First-principles data

* SnS:Na (N_Na = 10^20.03 cm⁻³, T_growth = 450 °C, anion share = 1): VASP (PBEsol with hybrid band edges) log₁₀ of the hole density in cm⁻³ 20.03, log₁₀ of the concentration of compensating charges in cm⁻³ 14.87, supersaturation in energy terms -0.0352 eV
* 4H-SiC crystal grown in hydrogen (10^−1 bar, 2200 °C, anion share 1) with Al incorporated at 10^20.4 cm⁻³: HSE06 defect energies in mass action (remark: hydrogen from H2 or its compound with the anion, whichever gives it the lower chemical potential) log₁₀ of the hole density in cm⁻³ 19.55, supersaturation in energy terms 0.0991 eV
* GaSe:Cd (N_Cd = 10^17 cm⁻³, T_growth = 650 °C, anion share = 1): VASP (PBEsol) log₁₀ of the hole density in cm⁻³ 16.94, log₁₀ of the concentration of compensating charges in cm⁻³ 15.2, supersaturation in energy terms -0.110 eV
* WS2, doped with 10^20 cm⁻³ Nb, grown at 1100 °C with anion share 0.9: HSE06 defect energies with mass action log₁₀ of the hole density in cm⁻³ 19.02, supersaturation in energy terms -0.605 eV